CoAlO3 (R-3)
functional: r²SCAN+U
valence-band separation Ev1 − Ev2: 0.00 eV

MgZn4(Se2O4)(Se2O5)2(SeO3)2 (P1)
functional: DFT (r2SCAN)
valence-band separation Ev1 − Ev2: 1.07 eV

NaPb2SbBr8 (P2/m)
functional: r²SCAN+rVV10
valence-band separation Ev1 − Ev2: 0.77 eV

C7H15BrN2O (P21)
functional: r²SCAN+rVV10
valence-band separation Ev1 − Ev2: 0.00 eV

RbK2Sn2Cl7 (Imm2)
functional: r²SCAN+rVV10
valence-band separation Ev1 − Ev2: 0.55 eV

K3AgPb2O6 (C2/m)
functional: DFT (r2SCAN)
valence-band separation Ev1 − Ev2: 0.12 eV

Hg5CrO6 (C2/c)
functional: r²SCAN+U
valence-band separation Ev1 − Ev2: 0.06 eV

BaP2TeS8 (R-3)
functional: DFT (r2SCAN)
valence-band separation Ev1 − Ev2: 0.09 eV

RuSe2Br6 (C2/m)
functional: r²SCAN+rVV10
valence-band separation Ev1 − Ev2: 0.22 eV

melilite-type Sr2MgGe2O7
functional: DFT (r2SCAN)
valence-band separation Ev1 − Ev2: 0.00 eV

K2NaPaBr8 (P2/m)
functional: r²SCAN+rVV10
valence-band separation Ev1 − Ev2: 0.15 eV

4H-cadmium(II) bromide
functional: r²SCAN+rVV10
valence-band separation Ev1 − Ev2: 0.00 eV